Calculations on Na2CAs2 (I4/mmm) with HSE06 yield a computed band gap of 1.38 eV.